Simulation summary

According to LDA, ordered Sn<sub>0.5</sub>Ge<sub>0.5</sub>Te (Cm) has a unit cell volume of 454.7 Å³ and a number of atoms in the cell of 16.
According to rev-vdW-DF2, Pt3SSe3Te2 (Cm) has a unit cell volume of 390.8 Å³ and a number of atoms in the cell of 18.
According to r2SCAN, AlGa<sub>2</sub>Ni<sub>9</sub> (P4/mmm) has a unit cell volume (Z = 1) of 132.5 Å³ and a volume per atom of 11.04 Å³.
According to r2SCAN, ThUAu4 (P6/mmm) has a unit cell volume (6 atoms) of 133.3 Å³.
According to r2SCAN, KNi<sub>2</sub>P<sub>4</sub> (I4/mmm) has a unit cell volume (Z = 2) of 238.1 Å³.
At the PBEsol level, Al<sub>2</sub>GaP<sub>3</sub> (Imm2) shows a unit cell volume (12 atoms) of 244.2 Å³.
At the r2SCAN level, N<sub>4</sub>WY<sub>2</sub> (Pc) shows a unit cell volume of 187.3 Å³ and a number of atoms in the cell of 14.
According to r2SCAN, Dy2O3 (Ia-3) has a unit cell volume (80 atoms) of 1190 Å³.
At the PET-OMAD-S (machine-learned potential) level, HgMgTe<sub>3</sub>Zn (Imm2) shows a unit cell volume of 382.8 Å³ and a number of formula units Z of 2.
According to PET-OMat-S+D3(BJ) (machine-learned potential), 4H-zinc(II) sulfide (P6<sub>3</sub>mc) has a unit cell volume (Z = 4) of 155.8 Å³.
According to r2SCAN+rVV10, La<sub>3</sub>Sb<sub>3</sub>ScTe<sub>2</sub> (P6<sub>3</sub>/mcm) has a unit cell volume of 524.5 Å³, a number of formula units Z of 2 and a volume per atom of 29.14 Å³.
According to r2SCAN, FeGa<sub>3</sub>Zr<sub>2</sub> (P6<sub>3</sub>/mmc) has a unit cell volume of 197.8 Å³, a number of formula units Z of 2 and a volume per atom of 16.48 Å³.
According to PET-OMAD-S (machine-learned potential), CsKS (R-3m) has a unit cell volume (hexagonal axes) of 682.3 Å³ and a number of atoms in the cell of 18.
At the PBEsol level, Al<sub>3</sub>As<sub>4</sub>Sb (P-43m) shows a unit cell volume of 200.8 Å³ and a number of atoms in the cell of 8.
According to r2SCAN+D3, (H<sub>3</sub>O)MgF<sub>3</sub>·6H<sub>2</sub>O (P31c) has a unit cell volume (Z = 2) of 417.0 Å³ and a volume per atom of 8.020 Å³.
At the PBEsol level, beta-NbRu shows a unit cell volume (Z = 1) of 30.88 Å³.